Simulation summary

r²SCAN predicts that Ag4Ge2MnS7 (Cc) has a conduction-band effective mass at 5° from [101] of 0.22 m_0, an electron effective mass in a direction tilted 24 degrees from the c axis of 0.28 m_0 and an electron effective mass along [010] of 0.30 m_0.
r²SCAN predicts that BiScO3 (R3c) has an energy above the convex hull of 27 meV atom⁻¹, a cohesive energy of 5.51 eV atom⁻¹, a density of 7.27 g/cm³ and a heat of formation with spin-orbit effects included of -2.451 eV atom⁻¹.